DFT results

When n-type carriers in rhombohedral B4C (R-3m) is calculated with HSE06+SOC, the thermoelectric power at 600 K and a carrier density of 1e+18 cm⁻³ is -744 μV K⁻¹, the thermoelectric power at 600 K and a carrier density of 1e+19 cm⁻³ is -546 μV K⁻¹, the thermoelectric power at 600 K and a carrier density of 1e+20 cm⁻³ is -348 μV K⁻¹ and the thermoelectric power at 600 K and a carrier density of 1e+21 cm⁻³ is -161 μV K⁻¹.

We ran HSE06+SOC on holes in BaZrN2 (P4/nmm) and found that its thermoelectric power at 600 K and a carrier density of 1e+18 cm⁻³ is 648 μV K⁻¹, its thermoelectric power at 600 K and a carrier density of 1e+19 cm⁻³ is 452 μV K⁻¹, its thermoelectric power at 600 K and a carrier density of 1e+20 cm⁻³ is 274 μV K⁻¹ and its thermoelectric power at 600 K and a carrier density of 1e+21 cm⁻³ is 144 μV K⁻¹.

When holes in La3SnO6 (R-3) is calculated with r²SCAN+SOC (remark: The holes are so heavy that they may hop rather than move in bands, which the calculation assumes), the thermoelectric power at 600 K and a carrier density of 1e+18 cm⁻³ is 750 μV K⁻¹, the thermoelectric power at 600 K and a carrier density of 1e+19 cm⁻³ is 551 μV K⁻¹, the thermoelectric power at 600 K and a carrier density of 1e+20 cm⁻³ is 352 μV K⁻¹ and the thermoelectric power at 600 K and a carrier density of 1e+21 cm⁻³ is 141 μV K⁻¹.

We ran HSE06+SOC on n-type carriers in cubic antiperovskite Mg3AsN and found that its thermoelectric power at 600 K and a carrier density of 1e+18 cm⁻³ is -589 μV K⁻¹, its thermoelectric power at 600 K and a carrier density of 1e+19 cm⁻³ is -392 μV K⁻¹, its thermoelectric power at 600 K and a carrier density of 1e+20 cm⁻³ is -204 μV K⁻¹ and its thermoelectric power at 600 K and a carrier density of 1e+21 cm⁻³ is -67 μV K⁻¹.